Crystal	Space group	Theory	Remark	Result
Fe2AlSn	P4/nmm	r²SCAN	-	unit cell volume (Z = 18) 1169 Å³; volume per atom 16.23 Å³
Pb₃BaF₈	Pm3̄m	PBE0-1/3+SOC	-	conventional cell volume 215.3 Å³; number of atoms in the cell 12
ZnMg₂CaN	P4/mmm	HSE12s	-	unit-cell volume (Z = 1) 90.57 Å³
Ni₅Ir₂Fe₃	P3m1	MACE-MPA-0 (machine-learned potential)	-	volume of the conventional unit cell 122.9 Å³; number of atoms in the cell 10
MoHfO₅	Pm	r²SCAN	-	cell volume 94.44 Å³; number of atoms in the cell 7
Zn₂Be₂S₃Se	Pm	PBEsol	-	volume of the conventional unit cell 138.2 Å³; number of formula units Z 1
GaInTiY	F4̄3m	r²SCAN	not the ground state	conventional cell volume 342.9 Å³; number of atoms in the cell 16
Sc₄SiSe₃	I4/mmm	PBEsol	-	unit cell volume (Z = 2) 314.7 Å³
AuCoSe₂	R3̄m	r²SCAN	-	unit cell volume (hexagonal axes, Z = 3) 236.5 Å³
TiTaNb6	Amm2	r2SCAN+SOC	-	unit cell volume 286.7 Å³; number of formula units Z 2
Al₂CuAg	I4̄m2	GAM	-	conventional cell volume 122.7 Å³; number of formula units Z 2; volume per atom 15.34 Å³
WB2	R-3m	WC	-	cell volume V (hexagonal axes, Z = 6) 163.6 Å³